Calculated properties

At the r2SCAN+rVV10 level, BeO(11-20) (P63mc) covered by AgScO2(01-12) (R-3m) shows a work per unit area to separate the interface into two free surfaces of 1.77 J m-2, a minimum atom–atom distance between film and substrate of 1.62 Å and an interfacial dipole energy of -0.842 eV.
At the r2SCAN+rVV10 level, Fm-3m TaC(100) on Fm-3m Cu(100), fit 4 shows a work per unit area to separate the interface into two free surfaces of 2.44 J m-2, a minimum atom–atom distance between film and substrate of 1.99 Å and a Φ(TaC) − Φ(Cu) of -0.908 eV.
At the r2SCAN+rVV10 level, F-43m ZnSe(110) on I-42d ZnSnP2(110) shows a work per unit area to separate the interface into two free surfaces of 1.44 J m-2, a minimum atom–atom distance between film and substrate of 2.31 Å and an interfacial dipole energy of 0.00602 eV.
According to r2SCAN+rVV10, P-31m CaSb2O6(11-20) on P312 SrGeTeO6(0001) has a work per unit area to separate the interface into two free surfaces of 0.494 J m-2, a minimum atom–atom distance between film and substrate of 2.58 Å and an interfacial dipole energy of 0.424 eV.
According to r2SCAN+rVV10, AgInS2(110) (I-42d) covered by ThCl4(101) (I41/amd) has a work per unit area to separate the interface into two free surfaces of 0.493 J m-2, a minimum atom–atom distance between film and substrate of 2.59 Å and an interfacial dipole energy of 0.249 eV.
According to r2SCAN+rVV10, InGa3N4(010) (Cm) [wurtzite (11-20)] covered by NiSi2(110) (Fm-3m) (remark: this method failed a lab check: work of separation) has a work per unit area to separate the interface into two free surfaces of 1.68 J m-2.
According to r2SCAN+rVV10, Sr3BiN(110) (Pm-3m) covered by Bi2Ru2O7(110) (Fd-3m) (remark: this method failed a lab check: work of separation) has a work per unit area to separate the interface into two free surfaces of 1.54 J m-2.
At the r2SCAN+rVV10 level, R-3m Ti5Al2C3(0001) on P63/mmc Ti2AlN(0001) shows a work per unit area to separate the interface into two free surfaces of 4.90 J m-2, a minimum atom–atom distance between film and substrate of 2.82 Å and a Φ(Ti5Al2C3) − Φ(Ti2AlN) of -0.538 eV.
According to r2SCAN+rVV10, WS2(0001) (P63/mmc) covered by AgInSe2(103) (I-42d) has a work per unit area to separate the interface into two free surfaces of 0.220 J m-2, a minimum atom–atom distance between film and substrate of 2.72 Å and an interfacial dipole energy of 0.300 eV.
At the r2SCAN+rVV10 level, Al2O3(0001) (R-3c) covered by CsPbBr3(100) (Pm-3m) shows a work per unit area to separate the interface into two free surfaces of 0.969 J m-2, a minimum atom–atom distance between film and substrate of 2.42 Å and an interfacial dipole energy of 0.592 eV.
According to r2SCAN+rVV10, BN(0001) (P63/mmc) covered by YAg(111) (Pm-3m) (remark: this method failed a lab check: work of separation) has a work per unit area to separate the interface into two free surfaces of 0.42 J m-2.
At the r2SCAN+rVV10 level, TiO2(101) (P42/mnm) covered by Rb2O(111) (Fm-3m) shows a work per unit area to separate the interface into two free surfaces of 0.481 J m-2, a minimum atom–atom distance between film and substrate of 2.80 Å and an interfacial dipole energy of -3.02 eV.
At the r2SCAN+rVV10 level, Pb2O3(10-1) (P21/c) covered by MnF2(100) (P42/mnm) shows a work per unit area to separate the interface into two free surfaces of 1.06 J m-2, a minimum atom–atom distance between film and substrate of 1.98 Å and an interfacial dipole energy of 0.732 eV.
According to r2SCAN+rVV10, Pr2O3(110) (Ia-3) covered by CaSnO3(001) (Pnma) has a work per unit area to separate the interface into two free surfaces of 1.95 J m-2, a minimum atom–atom distance between film and substrate of 2.06 Å and an interfacial dipole energy of 1.80 eV.
According to r2SCAN+rVV10, KI(100) (Fm-3m) covered by CaF2(110) (Fm-3m) has a work per unit area to separate the interface into two free surfaces of 0.268 J m-2, a minimum atom–atom distance between film and substrate of 2.67 Å and an interfacial dipole energy of -0.476 eV.
At the r2SCAN+rVV10 level, Fm-3m Ag(110) on P63mc InN(11-20) (remark: this method failed a lab check: work of separation) shows a work per unit area to separate the interface into two free surfaces of 1.46 J m-2.
According to r2SCAN+rVV10, GaN(110) (F-43m) covered by ThN(111) (Fm-3m) (remark: this method failed a lab check: work of separation) has a work per unit area to separate the interface into two free surfaces of 3.22 J m-2.
At the r2SCAN+rVV10 level, InNbO4(110) (P2/c) covered by BaF2(110) (Fm-3m), lattice match 2 shows a work per unit area to separate the interface into two free surfaces of 0.606 J m-2, a minimum atom–atom distance between film and substrate of 2.14 Å and an interfacial dipole energy of -2.00 eV.
At the r2SCAN+rVV10 level, BaZnF4(010) (Cmc21) covered by Ca2SnO4(010) (Pbam) shows a work per unit area to separate the interface into two free surfaces of 1.22 J m-2, a minimum atom–atom distance between film and substrate of 2.36 Å and an interfacial dipole energy of -0.737 eV.
At the r2SCAN+rVV10 level, Er(10-10) (P63/mmc) covered by LaMg(110) (Pm-3m) shows a work per unit area to separate the interface into two free surfaces of 1.81 J m-2, a minimum atom–atom distance between film and substrate of 3.05 Å and a Φ(LaMg) − Φ(Er) of -0.20 eV.
At the r2SCAN+rVV10 level, BaSrTi2O6(100) (I4mm) [perovskite (110)] covered by InSb(110) (F-43m) shows a work per unit area to separate the interface into two free surfaces of 0.62 J m-2, a minimum atom–atom distance between film and substrate of 2.17 Å and an interfacial dipole energy of 0.77 eV.
At the r2SCAN+rVV10 level, Cu3Au(111) on top of HfO2(001) (baddeleyite type) (remark: this method failed a lab check: a work of adhesion's change between two substrates) shows a reversible work per unit area to separate the interface into two free surfaces of 0.92 J m-2, a metal–substrate work of adhesion Wa (not exceeding 2σ_metal) of 0.92 J m-2 and a Young's contact angle of 116 deg.
At the r2SCAN+rVV10 level, InSe(0001) (R3m) covered by CaMg2N2(0001) (P-3m1) shows a work per unit area to separate the interface into two free surfaces of 0.41 J m-2, a minimum atom–atom distance between film and substrate of 2.97 Å and an interfacial dipole energy of -0.93 eV.
At the r2SCAN+rVV10 level, BaTe(100) (Fm-3m) covered by La2O2S(0001) (P-3m1) shows a work per unit area to separate the interface into two free surfaces of 0.60 J m-2, a minimum atom–atom distance between film and substrate of 2.56 Å and an interfacial dipole energy of -0.56 eV.